formula & symmetry & method & result \\
\hline
orthorhombic Sr4N2Se & Cmcm & r²SCAN shifted to the HSE06 gap & computed offset of the absorption onset above the band gap 0.36 eV; direct absorption onset at α = 10 μm⁻¹ 2.12 eV; coefficient of direct absorption for 589 nm light 9.5 per μm; η_max of an ideal 0.5 μm thick solar cell (direct transitions only) 22.1 % \\
monoclinic Tl3Bi2PuSe6 & C2/m & r²SCAN+rVV10 shifted to the HSE06 gap & computed offset of the absorption onset above the band gap 0.82 eV; direct absorption onset at α = 10 μm⁻¹ 2.56 eV; coefficient of direct absorption for 589 nm light 1.8 per μm; η_max of an ideal 0.5 μm thick solar cell (direct transitions only) 10.8 % \\
La4N2Te2Se & C2/m & r²SCAN+rVV10 shifted to the HSE06 gap & computed offset of the absorption onset above the band gap 0.29 eV; direct absorption onset at α = 10 μm⁻¹ 2.96 eV; coefficient of direct absorption for 589 nm light 5.3 per μm; η_max of an ideal 0.5 μm thick solar cell (direct transitions only) 24.1 % \\
triclinic Li2AgNiF6 & P1 & r²SCAN+U shifted to the HSE06 gap & computed offset of the absorption onset above the band gap 0.23 eV; direct absorption onset at α = 10 μm⁻¹ 2.56 eV; coefficient of direct absorption for 589 nm light 0.00 per μm; η_max of an ideal 0.5 μm thick solar cell (direct transitions only) 11.0 % \\
Zr2Sb2S7 & Imm2 & r²SCAN+rVV10 shifted to the HSE06 gap & computed offset of the absorption onset above the band gap 0.09 eV; direct absorption onset at α = 10 μm⁻¹ 2.27 eV; coefficient of direct absorption for 589 nm light 3.1 per μm; η_max of an ideal 0.5 μm thick solar cell (direct transitions only) 27.0 % \\
monoclinic Rb2Y2NpSe6 & C2/m & r²SCAN+rVV10 shifted to the HSE06 gap & computed offset of the absorption onset above the band gap 0.29 eV; direct absorption onset at α = 10 μm⁻¹ 3.17 eV; coefficient of direct absorption for 589 nm light 0.00 per μm; η_max of an ideal 0.5 μm thick solar cell (direct transitions only) 7.1 % \\
monoclinic Cm5Ru2O12 & C2/m & r²SCAN shifted to the HSE06 gap & computed offset of the absorption onset above the band gap 0.10 eV; direct absorption onset at α = 10 μm⁻¹ 2.15 eV; coefficient of direct absorption for 589 nm light 8.5 per μm; η_max of an ideal 0.5 μm thick solar cell (direct transitions only) 25.5 % \\
monoclinic Cd2TcBr8 & C2/m & r²SCAN+rVV10 shifted to the HSE06 gap & computed offset of the absorption onset above the band gap 0.09 eV; direct absorption onset at α = 10 μm⁻¹ 2.74 eV; coefficient of direct absorption for 589 nm light 0.00 per μm; η_max of an ideal 0.5 μm thick solar cell (direct transitions only) 12.0 % \\
Hg7InS6Cl5 & P-1 & r²SCAN+rVV10 shifted to the HSE06 gap & computed offset of the absorption onset above the band gap 0.47 eV; direct absorption onset at α = 10 μm⁻¹ 3.65 eV; coefficient of direct absorption for 589 nm light 0.00 per μm; η_max of an ideal 0.5 μm thick solar cell (direct transitions only) 6.1 % \\
monoclinic Tl3La2NpSe6 & C2/m & r²SCAN+rVV10 shifted to the HSE06 gap & computed offset of the absorption onset above the band gap 0.04 eV; direct absorption onset at α = 10 μm⁻¹ 2.25 eV \\
orthorhombic Li3AsSe4 & Pmn21 & r²SCAN shifted to the HSE06 gap & computed offset of the absorption onset above the band gap 0.31 eV; direct absorption onset at α = 10 μm⁻¹ 2.89 eV; coefficient of direct absorption for 589 nm light 0.00 per μm; η_max of an ideal 0.5 μm thick solar cell (direct transitions only) 8.5 % \\
trirutile CoSb2O6 & - & r²SCAN+U shifted to the HSE06 gap & computed offset of the absorption onset above the band gap 1.25 eV; direct absorption onset at α = 10 μm⁻¹ 4.27 eV; coefficient of direct absorption for 589 nm light 0.016 per μm; η_max of an ideal 0.5 μm thick solar cell (direct transitions only) 4.2 % \\
monoclinic Fr3TcO3 & P21/m & r²SCAN+rVV10 shifted to the HSE06 gap & computed offset of the absorption onset above the band gap 0.37 eV; direct absorption onset at α = 10 μm⁻¹ 3.21 eV; coefficient of direct absorption for 589 nm light 0.00 per μm; η_max of an ideal 0.5 μm thick solar cell (direct transitions only) 9.5 % \\
tetragonal CuInAt4 & I-4 & r²SCAN+rVV10 shifted to the HSE06 gap & computed offset of the absorption onset above the band gap 0.05 eV; direct absorption onset at α = 10 μm⁻¹ 2.32 eV; coefficient of direct absorption for 589 nm light 5.7 per μm; η_max of an ideal 0.5 μm thick solar cell (direct transitions only) 28.5 % \\
tetragonal Tl3Ge2Br7 & I4/mmm & r²SCAN+rVV10 shifted to the HSE06 gap & computed offset of the absorption onset above the band gap 0.01 eV; direct absorption onset at α = 10 μm⁻¹ 1.97 eV; coefficient of direct absorption for 589 nm light 11 per μm; η_max of an ideal 0.5 μm thick solar cell (direct transitions only) 32.8 % \\
tetragonal NaMgBi & P4/nmm & r²SCAN+rVV10 shifted to the HSE06 gap & computed offset of the absorption onset above the band gap 0.17 eV; direct absorption onset at α = 10 μm⁻¹ 1.92 eV; coefficient of direct absorption for 589 nm light 14 per μm; η_max of an ideal 0.5 μm thick solar cell (direct transitions only) 20.8 % \\